PtDySb in F-43m, No. 216, V(Dy) center, in the growth limit that most favours this defect by r2SCAN with HSE06 band edges → formation energy with Fermi level in mid gap 1.21 eV
RuNi₃Ca₂As₄ in P-4m2, No. 115 by r2SCAN → magnetic moment 0.1 μB/atom
SnSi7 in P-4m2, -0.5% biaxial strain in the (001) plane by r2SCAN → lattice constant a 3.920 Å, lattice constant c 11.23 Å, density 3.034 g/cm³, mean distance to the nearest neighbour 2.389 Å, shortest distance from Sn to its first shell of neighbours 2.539 Å, longest distance from Sn to its first shell of neighbours 2.539 Å
GaN covered by a-Ca₀.₉Si₀.₁O₁.₁ by r2SCAN with hybrid band edges (remark: a learned potential made the glass; this method failed a lab check: barrier for electrons) → electron barrier 1.478 eV
Ti₃Y₄GeO₁₄ in R-3m, No. 166, Hᵢ center, in the growth limit that most favours this defect by r2SCAN with HSE06 band edges → formation energy with Fermi level in mid gap 0.48 eV
MoTaS₂Se₂, isolated sheet, uniaxially strained by +4% along a shortest lattice vector by HSE06 → computed band gap 0.0 eV
BaSrCo4O6 in C2/m by r2SCAN → magnetic moment 0.3 μB/atom
AlN(10-10) (P6₃mc) on CsAu(100) (Pm-3m) by r2SCAN+rVV10 → work of separation 1.12 J/m², shortest distance across 2.55 Å, interface dipole 0.433 eV
Pd₅Rh₂La₄ in P2/m, No. 10 by r2SCAN → interband ε2 (0.5 eV) 49, interband ε2 (0.75 eV) 31, interband ε2 (1 eV) 20, interband ε2 (1.25 eV) 19, interband ε2 (1.5 eV) 20, interband ε2 (2 eV) 19
MgTi3N in Pm-3m by WC → formation energy -0.8 eV/atom
PtTa(101) slab in P4/mmm, No. 123, d_slab = 9.2 Å by LDA → computed band gap 0.0 eV [experiment: bulk PtTa (phase not stated): band gap 0 eV (a metal, no gap)]
OsNa₂O₄ in P-62m, No. 189 by r2SCAN + SOC (remark: The undoped crystal's own electrons and holes change the coefficient by 10 μV/K or more up to 10¹⁹ per cm³ at 600 K and up to 10²⁰ at 900 K, and the second set's often at heavier doping and lower temperature too. Those values hang on the gap, and on giving electrons and holes the same relaxation time. r2SCAN usually makes a gap too narrow. HSE06 gives these bands a gap of 1.79 eV) → undoped Seebeck coefficient with scattering by density of states (300 K) 918 μV/K, undoped Seebeck coefficient with scattering by density of states (600 K) 540 μV/K, undoped Seebeck coefficient with scattering by density of states (900 K) 416 μV/K